{"formula": "indium sulfide", "sg": "I41/amd, tetragonal", "xc": "HSE06", "computed largest energy gap near the Fermi level [eV]": 1.879, "computed electronic gap between occupied and empty levels [eV]": 1.879, "measured": "band gap = 2.0 eV (β, direct)"}